First-principles data

[r²SCAN] LaRuPN (P4/nmm): mean Bader basin volume V_Bader of La = 20.2 Å^3, mean Bader basin volume V_Bader of Ru = 16.0 Å^3, mean Bader basin volume V_Bader of P = 11.6 Å^3, mean Bader basin volume V_Bader of N = 16.0 Å^3
[r²SCAN+rVV10] Ba2CaGa2P4 (No. 12): atomic volume = 24.7 Å^3/atom